Calculated properties

Rb2LiGeI5 (Cmc2_1, no. 36) | r²SCAN+rVV10 | energy above the convex hull: 17 meV per atom | atomization energy per atom: 2.79 eV atom⁻¹ | mass per unit volume: 4.22 g/cc | ΔEf with SOC: -1.152 eV atom⁻¹
SrTeSe2 (Cmc21) | r²SCAN+rVV10 | energy above the convex hull: 63 meV per atom | atomization energy per atom: 3.62 eV atom⁻¹ | mass per unit volume: 4.95 g/cc | ΔEf with SOC: -1.152 eV atom⁻¹
RbKGeBr4 (I4mm, no. 107) | r²SCAN+rVV10 | energy above the convex hull: 46 meV per atom | atomization energy per atom: 3.05 eV atom⁻¹ | mass per unit volume: 3.51 g/cc
Rb2TeO3 (P-3) | DFT-r2SCAN | energy above the convex hull: 0.0 meV per atom | atomization energy per atom: 3.66 eV atom⁻¹ | mass per unit volume: 4.18 g/cc | ΔEf with SOC: -1.604 eV atom⁻¹
LaAc2NpO8 (P2/m, no. 10) | DFT-r2SCAN | energy above the convex hull: 27 meV per atom | atomization energy per atom: 6.55 eV atom⁻¹ | mass per unit volume: 8.54 g/cc | ΔEf with SOC: -3.404 eV atom⁻¹
Tl2Ag2PaSe4 (C2/m, no. 12) | r²SCAN+rVV10 | energy above the convex hull: 0.0 meV per atom | atomization energy per atom: 3.99 eV atom⁻¹ | mass per unit volume: 8.28 g/cc | ΔEf with SOC: -0.764 eV atom⁻¹
CsAcTiS4 (P2_1/m, no. 11) | r²SCAN+rVV10 | energy above the convex hull: 0.0 meV per atom | atomization energy per atom: 5.08 eV atom⁻¹ | mass per unit volume: 4.17 g/cc | ΔEf with SOC: -1.960 eV atom⁻¹
C12H5N5O2S6 (P-1, no. 2) | r²SCAN+rVV10 | energy above the convex hull: 413 meV per atom | atomization energy per atom: 4.92 eV atom⁻¹ | mass per unit volume: 1.91 g/cc
C16H13BrO2 (P2_1, no. 4) | r²SCAN+rVV10 | energy above the convex hull: 227 meV per atom | atomization energy per atom: 5.11 eV atom⁻¹ | mass per unit volume: 1.69 g/cc
AgPuF6 (R-3, no. 148) | DFT-r2SCAN | energy above the convex hull: 57 meV per atom | atomization energy per atom: 4.30 eV atom⁻¹ | mass per unit volume: 5.25 g/cc | ΔEf with SOC: -2.919 eV atom⁻¹
Tl3Y2SbS6 (C2/m, no. 12) | r²SCAN+rVV10 | energy above the convex hull: 11 meV per atom | atomization energy per atom: 4.37 eV atom⁻¹ | mass per unit volume: 5.95 g/cc | ΔEf with SOC: -1.245 eV atom⁻¹
SnRuTe (P21/c) | DFT-r2SCAN | energy above the convex hull: 21 meV per atom | atomization energy per atom: 4.20 eV atom⁻¹ | mass per unit volume: 8.78 g/cc | ΔEf with SOC: -0.251 eV atom⁻¹